Calculated properties

r2SCAN run on B2 YbRh finished: elastic constant (C11) = 167 GPa, elastic constant (C12) = 79.6 GPa, elastic constant (C44) = 40.5 GPa
r2SCAN+rVV10 run on TiTaSe [P4/nmm, No. 129] finished: elastic constant (C11) = 221 GPa, elastic constant (C12) = 79.4 GPa, elastic constant (C13) = 29.5 GPa, elastic constant (C33) = 66.2 GPa, elastic constant (C44) = 28.3 GPa, elastic constant (C66) = 103 GPa
r2SCAN run on NaBa₃TaO₆ [R3̄c, No. 167] finished: elastic constant (C11) = 161 GPa, elastic constant (C12) = 78.6 GPa, elastic constant (C13) = 50.8 GPa, elastic constant (C33) = 159 GPa, elastic constant (C44) = 39.8 GPa, elastic constant (C14) = -3.5 GPa
r2SCAN run on Ga2Sn2S5 [Pna21] finished: elastic constant (C11) = 58.1 GPa, elastic constant (C12) = 8.5 GPa, elastic constant (C13) = 14.6 GPa, elastic constant (C22) = 50.1 GPa, elastic constant (C23) = 19.4 GPa, elastic constant (C33) = 51.8 GPa
r2SCAN run on MgRh₃Ga₂ [P3̄m1, No. 164] finished: elastic constant (C11) = 316 GPa, elastic constant (C12) = 127 GPa, elastic constant (C13) = 117 GPa, elastic constant (C33) = 322 GPa, elastic constant (C44) = 91.1 GPa, elastic constant (C14) = -3.9 GPa
r2SCAN run on YAl [Cmcm] finished: elastic constant (C11) = 75.0 GPa, elastic constant (C12) = 45.4 GPa, elastic constant (C13) = 56.0 GPa, elastic constant (C22) = 136 GPa, elastic constant (C23) = 30.3 GPa, elastic constant (C33) = 110 GPa
r2SCAN run on In2Ga5Al [P-1] finished: elastic constant (C44) = 17.7 GPa, elastic constant (C55) = 21.2 GPa, elastic constant (C66) = 30.8 GPa, elastic constant (C14) = 7.5 GPa, elastic constant (C15) = 7.3 GPa, elastic constant (C16) = -7.3 GPa
r2SCAN run on ZnGa₂Se₃S [P1, No. 1] finished: elastic constant (C45) = -0.2 GPa, elastic constant (C46) = 0.1 GPa, elastic constant (C56) = 0.4 GPa
r2SCAN+rVV10 run on Au₃F₈ [P2₁/c, No. 14] finished: elastic constant (C46) = -3.2 GPa
r2SCAN run on Ca₄Cu₂Zn₃ [C2/m, No. 12] finished: elastic constant (C46) = -8.7 GPa
r2SCAN run on Ba₂ZnGa [P2₁/m, No. 11] finished: elastic constant (C44) = 11.1 GPa, elastic constant (C55) = 10.9 GPa, elastic constant (C66) = 8.0 GPa, elastic constant (C15) = 0.2 GPa, elastic constant (C25) = -1.0 GPa, elastic constant (C35) = 1.2 GPa
r2SCAN run on W₂Co₅Rh [Amm2, No. 38] finished: elastic constant (C11) = 461 GPa, elastic constant (C12) = 129 GPa, elastic constant (C13) = 131 GPa, elastic constant (C22) = 415 GPa, elastic constant (C23) = 199 GPa, elastic constant (C33) = 477 GPa
r2SCAN run on MgIr [C2/m, No. 12] finished: elastic constant (C44) = 71.4 GPa, elastic constant (C55) = 70.4 GPa, elastic constant (C66) = 57.7 GPa, elastic constant (C15) = 0.6 GPa, elastic constant (C25) = -10.5 GPa, elastic constant (C35) = -4.5 GPa
r2SCAN run on V₂B₃ [Cmcm, No. 63] finished: elastic constant (C11) = 521 GPa, elastic constant (C12) = 135 GPa, elastic constant (C13) = 142 GPa, elastic constant (C22) = 690 GPa, elastic constant (C23) = 109 GPa, elastic constant (C33) = 678 GPa
r2SCAN run on Ca₂Zn₄GaGe₃ [P4̄m2, No. 115] finished: elastic constant (C11) = 106 GPa, elastic constant (C13) = 35.5 GPa, elastic constant (C33) = 153 GPa, elastic constant (C66) = 31.4 GPa
r2SCAN run on ζ-dimanganese nitride finished: elastic constant (C44) = 85.6 GPa, elastic constant (C55) = 87.7 GPa, elastic constant (C66) = 98.3 GPa